Computed values

Crystal & Space group & Method & Result \\
\hline
Y3As2Se & #164 & r2SCAN meta-GGA & mean Bader charge (Y) 1.79 e; mean Bader charge (As) -1.93 e; mean Bader charge (Se) -1.52 e \\
inverse perovskite Ba3PbO & #221 & HSE06 hybrid DFT & calculated band gap 0.00 eV \\
Rh3Te8 & R-3 & r2SCAN meta-GGA & phonon-limited resistivity at 300 K 59.0 μΩ cm \\
cubic LiBr(100) grown on cubic BaO(100), fit 2 & - & r²SCAN+rVV10 & work of separation 0.395 J/m²; shortest distance across 1.80 Å; interface dipole 1.31 eV \\